DFT results

crystal, space group, method, result, expt.
beta-cadmium metaphosphate, -, r2SCAN, E above hull 19 meV atom⁻¹; atomisation energy per atom 4.92 eV per atom; ρ 3.83 g/cm3, "density = 3.88 g/cm³ (orthorhombic, X-ray diffraction)"
YZnPO, R-3m, r2SCAN, E above hull 0.0 meV atom⁻¹; atomisation energy per atom 5.04 eV per atom; ρ 5.09 g/cm3, -
Rb5CuCl6, C2/m, r2SCAN+rVV10, E above hull 86 meV atom⁻¹; atomisation energy per atom 3.28 eV per atom; ρ 2.93 g/cm3, -
LiWMoO3(PO4)2, Cm, r2SCAN+U, E above hull 0.0 meV atom⁻¹; ρ 4.41 g/cm3, -